Simulation summary

EV93 gives FeMn3Y2Si4 (P-4m2) a magnetic moment per formula unit of 6.37 μB.

r2SCAN+U gives Co3Cr4P6O24 (P-1) a magnetic moment per formula unit of 0.00 μB.

r2SCAN gives NaO2 (Pnnm) a magnetic moment per formula unit of 0.00 μB.

r2SCANh gives β-MnS a magnetic moment per formula unit of 0.00 μB.

r2SCAN gives Cu2MgLa (P6_3/mmc) a magnetic moment per formula unit of 0.00 μB.

r2SCAN+rVV10 gives Sc2Mn2S5 (P2/m) a magnetic moment per formula unit of 0.00 μB.

HSE06 predicts that OsRuSrO6 (P312) (remark: doubtful) has a magnetic moment per formula unit of 0.00 μB.

PBE gives AlMn2O4 (Imma) a magnetic moment per formula unit of 0.00 μB.

r2SCAN+rVV10 predicts that perovskite CrInO3 (remark: not the ground state) has a magnetic moment per formula unit of 3.0 μB.

PBE gives BaHg (Pm-3m) a magnetic moment per formula unit of 0.00 μB.

rev-vdW-DF2 gives V4Sn2C3Ge3 (P3m1) (remark: another spin order may be lower) a magnetic moment per formula unit of 2.65 μB.

r2SCAN predicts that Fe4ZrSc (F-43m) has a magnetic moment per formula unit of 6.97 μB.

HLE17 predicts that Hf3NbCu4 (P4/mmm) (remark: doubtful; another spin order may be lower) has a magnetic moment per formula unit of 1.50 μB.

r2SCAN predicts that YFeRhSi2 (P4/nmm) has a magnetic moment per formula unit of 0.00 μB.

PBEsol predicts that MnCrVGe (F-43m) (remark: doubtful) has a magnetic moment per formula unit of 1.92 μB.

r2SCAN gives Zr12Sn2TcSiO32 (Fmm2) (remark: the magnetic order is undecided) a magnetic moment per formula unit of 3.00 μB.

r2SCAN gives GaIrFeTa (F-43m) a magnetic moment per formula unit of 0.00 μB.

PBE+U gives NiLiNa2O3 (P4_2/mnm) a magnetic moment per formula unit of 0.00 μB.

r2SCAN+rVV10 predicts that Ag2GeTe3 (Cmc2_1) has a magnetic moment per formula unit of 0.00 μB.

r2SCAN gives Ni7B2 (C2/c) (remark: the magnetic order is undecided) a magnetic moment per formula unit of 0.61 μB.

r2SCAN gives Th3O5F2 (R-3m) a magnetic moment per formula unit of 0.00 μB.

PBEsol predicts that VMn2Si (P4/mmm) (remark: another spin order may be lower) has a magnetic moment per formula unit of 0.81 μB.

r2SCAN gives Co12Ge4C (P4/mmm) a magnetic moment per formula unit of 14.35 μB.

PBE gives BaSrNiWO6 (F-43m) (remark: other calculations of this phase find no net moment) a magnetic moment per formula unit of 2.0 μB.

r2SCAN predicts that InNiLiF6 (P-31c) (remark: another spin order may be lower) has a magnetic moment per formula unit of 2.00 μB.

LDA gives Pd5Co3 (P4/mmm) a magnetic moment per formula unit of 7.26 μB.

r2SCAN+rVV10 predicts that HfNI (Pmmn) has a magnetic moment per formula unit of 0.00 μB.

HSEsol gives Cu3PSe3S (Cm) a magnetic moment per formula unit of 0.00 μB.

r2SCAN gives gamma′-AlCu3 a magnetic moment per formula unit of 0.00 μB.

WC gives RuMn2C6P6 (P-31m) a magnetic moment per formula unit of 0.00 μB.

r2SCAN gives Ti6NiBi2 (P-62m) a magnetic moment per formula unit of 0.00 μB.

r2SCAN+rVV10 gives Ir5Ta (Cmmm) a magnetic moment per formula unit of 0.00 μB.